Computed values

| compound | space group | case | method | result |
|---|---|---|---|---|
| Sc5Si2Sb2 | Cmce | - | G0W0 from r²SCAN | inelastic lifetime τ of 2 eV electrons in the G0W0 approximation 4.1 fs; G0W0 electron inelastic mean free path at 2 eV 0.7 nm; G0W0 electron inelastic mean free path at 5 eV 0.3 nm; τh at 2 eV (G₀W₀) 6.9 fs; hole λ_inel (2 eV, G₀W₀) 1.5 nm |
| ordered Ta2Se0.5S0.5 | P4mm, no. 99 | - | G0W0 from r²SCAN | inelastic lifetime τ of 2 eV electrons in the G0W0 approximation 6.1 fs; G0W0 electron inelastic mean free path at 2 eV 3.4 nm; G0W0 electron inelastic mean free path at 5 eV 0.6 nm; τh at 2 eV (G₀W₀) 7.6 fs; hole λ_inel (2 eV, G₀W₀) 1.8 nm |
| NaHf3N4 | P63/mmc, no. 194 | - | G0W0 from r²SCAN | inelastic lifetime τ of 2 eV electrons in the G0W0 approximation 4.2 fs; G0W0 electron inelastic mean free path at 2 eV 1.9 nm; G0W0 electron inelastic mean free path at 5 eV 0.66 nm |
| Ag5Zn3Al3 | R3m, no. 160 | start: r²SCAN | G0W0 from r²SCAN | inelastic lifetime τ of 2 eV electrons in the G0W0 approximation 16.1 fs; G0W0 electron inelastic mean free path at 2 eV 15.5 nm; τh at 2 eV (G₀W₀) 13.1 fs; hole λ_inel (2 eV, G₀W₀) 12.8 nm; G0W0 electron inelastic mean free path at 5 eV 3.9 nm |